First-principles data

[GGA-PBEsol] AlTiCN [R3m]: c33 = 517.6 GPa, c44 = 134.4 GPa, orientationally averaged unscreened plasma frequency = 1.664 eV, in-plane Drude plasma frequency = 1.541 eV, ωp ∥ c = 1.885 eV, ρ × λ (directional average) = 64.81 10⁻¹⁶ Ω m²